Simulation summary

HSE06+D3 run on zinc-blende AlP (F-43m, no. 216) finished: magnetic moment = 0.00 μB/formula unit
r2SCAN run on tetragonal UGeP (P4/nmm, no. 129) finished: total magnetic moment = 0.00 μB/formula unit
MS1 run on tetragonal GaCu2AgO4 (I-42m, no. 121) (remark: another spin order may be lower) finished: net magnetic moment = 2.0 μB/formula unit
r2SCAN run on Mg3WN4 (Pmn21) finished: total spin moment = 0.00 μB/formula unit
BLYP run on monoclinic PtNiCo4Fe6 (C2/m, no. 12) (remark: another spin order may be lower) finished: magnetic moment per formula unit = 24.53 μB
r2SCAN run on orthorhombic ZnLiAs (Pnma, no. 62) finished: magnetic moment = 0.00 μB/formula unit
r²SCAN+rVV10 run on rhombohedral Pt2KTe3 (R-3m, no. 166) finished: net moment = 0.00 μB/formula unit
r2SCAN run on tetragonal Ru2ScSi2 (I4/mmm, no. 139) finished: magnetic moment = 0.00 μB per formula unit
r²SCAN+rVV10 run on rhombohedral Tl5Cs3 (R3m, no. 160) finished: net magnetic moment = 0.00 μB per formula unit
RPBE run on rhombohedral PtCoFe2 (R3m, no. 160) (remark: another spin order may be lower) finished: total magnetic moment = 7.57 μB/formula unit
r2SCAN run on hexagonal InHf2B (P63/mmc, no. 194) finished: total magnetic moment = 0.00 μB/formula unit
r2SCAN run on tetragonal CrMoSc2 (P4mm, no. 99) finished: total magnetic moment = 0.00 μB per formula unit
vdW-DF2 run on Fe3P (I-4) finished: net moment per formula unit = 5.95 μB
PBE+U run on K3Mn2NiO6 (P-1) (remark: another spin order may be lower) finished: magnetic moment = 7.00 μB per formula unit
r2SCAN run on rhombohedral NbTaC2 (R-3m, no. 166) finished: total magnetic moment per formula unit = 0.00 μB
r²SCAN+rVV10 run on hexagonal Nb3SbS6 (P63/mcm, no. 193) finished: total spin moment per formula unit = 0.00 μB
r2SCAN run on tetragonal Al6Tl4SiS13 (I-4c2, no. 120) finished: net magnetic moment = 0.00 μB per formula unit
r²SCAN+rVV10 run on BaSrBi6 (P4/mmm) finished: total spin moment = 0.00 μB/formula unit
r²SCAN+rVV10 run on KBiFe2O5 (Cmc21) finished: total magnetic moment = 0.00 μB per formula unit
r2SCAN run on FeNi6Al (Fm-3m) finished: magnetic moment = 6.37 μB per formula unit
r2SCAN run on orthorhombic LiPO3 (Pbcm, no. 57) finished: magnetic moment per formula unit = 0.00 μB
revPBE run on rhombohedral SnHfCdCuO6 (R3, no. 146) (remark: another spin order may be lower) finished: net magnetic moment = 1.0 μB per formula unit
PBE run on orthorhombic Bi12Cr4Ba (Immm, no. 71) finished: magnetic moment = 0.00 μB/formula unit
optB88-vdW run on cubic perovskite RbBiO3 (Pm-3m) finished: magnetic moment = 0.00 μB per formula unit
PBEsol run on tetragonal PbFe2BaO6 (P4/mmm, no. 123) finished: total magnetic moment per formula unit = 7.30 μB
r2SCAN run on triclinic BeSr6Si6O18 (P1, no. 1) finished: net moment = 0.00 μB/formula unit
r2SCAN run on orthorhombic Sc4GeP2 (Cmcm, no. 63) finished: total spin moment = 0.00 μB per formula unit
PBEsol run on monoclinic NiMg4O5 (C2/m, no. 12) finished: magnetic moment = 2.0 μB/formula unit
r²SCAN+rVV10 run on rhombohedral ZnNdPO (R-3m, no. 166) (remark: 4f moments left out) finished: magnetic moment = 0.00 μB per formula unit
HSE06 run on Y2TeO6 (P212121) finished: magnetic moment per formula unit = 0.00 μB
PBE run on orthorhombic CuSO4 (Pmn21, no. 31) (remark: another spin order may be lower) finished: total magnetic moment per formula unit = 0.91 μB
r²SCAN+U run on orthorhombic MnCoLiO4 (Imma, no. 74) finished: net magnetic moment = 0.00 μB per formula unit